First-principles data

formula; symmetry; system; functional; result; experimental value
BaPtSn3; I4mm; -; PBEsol + SOC; "plasma frequency along the a axis 4.1 eV; ħω_p,c 3.5 eV"; -
CeMnO4; I-4m2; -; r2SCAN+U; "nearest-neighbour Mn–O distance 1.86 Å; nearest-neighbour Ce–O distance 2.15 Å"; -
Ge4LaY2; No. 71; -; r2SCAN; ΔH_f -0.87 eV per atom; -
Cu2SnTe3; No. 44; under an applied pressure of 1 GPa; r2SCAN; theoretical energy gap 0.00 eV; -
O6P2Sr; No. 4; -; HSE06; theoretical energy gap 7.67 eV; O6P2Sr (amorphous): optical gap = 6.8 eV (VUV transmission edge)
Co3NPd; No. 221; -; r2SCAN; cell volume per atom 10.9 A^3/atom; -
Li2SiTe4Zn; No. 82; -; r2SCAN+rVV10; average electron effective mass 0.77 m0; -
In4P4SZn(11-20); No. 160; -; r2SCAN; surface ionisation energy 5.42 eV; -